DFT results

When Fr2NaAcI6 (Fm-3m) is calculated with r2SCAN+rVV10, the highest NQR line (I) is 32.7 MHz. When elpasolite-type (NH4)2NaFeF6 is calculated with r2SCAN+U, the highest NQR line (H) is 0.169 MHz, the field gradient Vzz (F) is 5.95 ×10²¹ V/m² and the field gradient's asymmetry (F) is 0.00. When BiCu3Ni4O12 (Im-3) is calculated with r2SCAN+U, the highest NQR line (O) is 2.43 MHz. When Fr2RbTlCl6 (Fm-3m, cubic) is calculated with r2SCAN+rVV10, the highest NQR line (Cl) is 11.7 MHz.